| crystal | space group | case | functional | remark | result |
|---|---|---|---|---|---|
| amorphous Si82Al10P8 oxide | - | - | r²SCAN+rVV10 | a learned potential made the glass | high-frequency dielectric constant ε_∞ 2.20; ε(0) 4.09 |
| Al4YZr | F-43m | - | r2SCAN meta-GGA | - | electric field gradient V_zz at Y 0.00 ×10²¹ V/m²; electric field gradient V_zz at Zr 0.00 ×10²¹ V/m²; electric field gradient V_zz at Al 0.89 ×10²¹ V/m²; asymmetry parameter η of the Al EFG tensor 0.00; magnitude of the Al quadrupole coupling constant 3.14 MHz; highest nuclear quadrupole resonance frequency of aluminum 0.943 MHz |
| Hf5SSe9 | P3m1 | - | HISS+SOC | - | calculated min. direct gap 2.214 eV |
| AlTe (aluminium monotelluride) | C2/m | - | r²SCAN+rVV10 | - | formation energy per atom -0.44 eV atom⁻¹ |
| zinc-blende carborundum | - | native silicon interstitial, under the most favorable growth conditions for the defect | r²SCAN with HSE06 band edges | further charges may be stable | formation energy at the VBM for charge state +4 2.30 eV; formation energy at the VBM for charge state +3 3.61 eV; formation energy at the VBM for charge state +2 5.24 eV; formation energy at the VBM for charge state +1 7.40 eV; formation energy at the VBM for charge state 0 9.46 eV |
| rock-salt thorium nitride | - | wavelength: 633, thickness: 10 | r2SCAN meta-GGA | - | minimum ħω_p over polarizations 6.67 eV; ratio of the second-largest to the largest principal plasma energy 1; spectral width of the transparent region above the lowest plasmon frequency 0.00 eV; R(633 nm) 67 %; −ε_1/ε_2 at 633 nm 1.31; L* 80 |
| AlMo4N2Ru | P-6m2 | - | DFT (PBEsol) | - | bulk modulus K 278 GPa |
| AlSi3Sr2 | P-6m2 | at the lattice parameters of Sr2Ga3Al | r2SCAN meta-GGA | doubtful | DOS within ~0.2 eV of E_F 0.449 states/eV per atom |
| Ca2O8Zr3 | C2/m | 600 K | r2SCAN meta-GGA | - | third-order anharmonic force in classically sampled thermal configurations as a percent of the harmonic force 21; % of heat-carrying phonon scattering from 4ph processes 8; wave-like tunneling share of κ_L in percent 18 |
| CdMgS2 | Pmn21 | -1.2% uniaxial strain parallel to [001] | r²SCAN+D3(BJ)-ATM | without LO-TO splitting | highest-frequency Γ mode without LO–TO splitting 359 1/cm |
| Pd2CuAg | R-3m | (10-17) surface | r²SCAN+rVV10 | - | vacuum work function 4.80 eV |
| GaLa2 | Pnma | - | r2SCAN meta-GGA | metallic, and in good metals electrons carry most of the heat | B/G 2.19; longitudinal wave velocity 3.20 km s⁻¹; shear sound velocity 1.71 km s⁻¹; v_m 1.91 km s⁻¹; Debye temperature T_D 184 K; minimum lattice thermal conductivity 0.39 W/(m K) |
| (C2H6)(CH4)(HCl)2(PBrF2) | P1 | (210) surface | r²SCAN+rVV10 | perhaps lowered by a distortion | surface energy 0.07 J/m2 |
| Ge2SrY2 | P4/mbm | - | HSE06 hybrid DFT | - | calculated E_g 0.00 eV |
| MnS3Zn2 | Cc | - | r2SCAN meta-GGA | - | average on-site IFC (Zn) 107 N/m; average on-site IFC (Mn) 118 N/m; average on-site IFC (S) 147 N/m |
| zircon-type scandium orthoarsenate | I41/amd | - | r²SCAN, harmonic | - | minimum optical phonon frequency at q = 0 (r2SCAN, imaginary given as negative) 96 1/cm; largest vibrational wavenumber at the Brillouin-zone centre (r2SCAN, LO shift omitted) 912 1/cm; ω_min at cell-doubling q-points (r2SCAN, negative if imaginary) 96 1/cm; largest imaginary phonon frequency (r2SCAN, given as negative, 0 if none) 0 1/cm; phonon cutoff frequency from r2SCAN 967 1/cm; avg. phonon freq. (DFT, r2SCAN) 414 1/cm |
| Co2Ir9Rh | P4/mmm | - | MACE-MPA-0 (machine-learned potential) | - | cell volume per atom 13.9 Å³/atom |
| Cl12CsCu4Pb3 | R32 | - | r²SCAN+U+rVV10 | - | magnetization M 0.05 μB per atom |
| MgSnP2 | I-42d | - | HSE06 hybrid DFT | - | calculated smallest direct gap 2.11 eV |
| IrMnNi2 | P4/mmm | - | r2SCAN meta-GGA | - | magnetization M 1.18 μB per atom |
| PTeY2 | R-3m | neutral phosphorus monovacancy, periodic cell with 28 atoms | HSE06 hybrid DFT | - | DOS within ~0.4 eV of E_F 0.327 states/eV per atom |
| Ba2Er2O5 | C2/m | - | HSE06 hybrid DFT | - | magnetization M 0.67 μB per atom |
| BeMgS2 | I-42d | - | r2SCAN meta-GGA | - | cell volume per atom 18.1 Å³/atom |
| B2BiO6Sc | R-3 | - | r²SCANh | - | magnetization M 0.00 μB per atom |